| Crystal | Symmetry | System | Method | Largest shift of a host atom [Å] |
|---|---|---|---|---|
| Au1 Ga6 Ru5 | Immm | neutral gold-on-ruthenium antisite (AuRu) (site 2 of 3), 24-atom cell | r2SCAN | 0.145 |
| Ge5 Se5 Sn3 Te3 | Pm | neutral missing germanium atom (VGe) (site 2 of 5), 32-atom cell | rVV10 | 1.281 |
| As1 Ga1 In5 P5 | Pmm2 | neutral phosphorus self-interstitial (Pᵢ), 24-atom cell | r2SCAN | 0.955 |
| Ag4 Al3 | P1 | neutral boron interstitial (Bᵢ), 28-atom cell | r2SCAN | 0.289 |
| Ag1 Si1 Sr1 | P6₃/mmc | neutral carbon interstitial (Cᵢ), 24-atom cell | r2SCAN | 0.450 |
| C2 Nb1 Ta1 | P6̄m2 | neutral niobium self-interstitial (Nbᵢ), 32-atom cell | r2SCAN | 0.163 |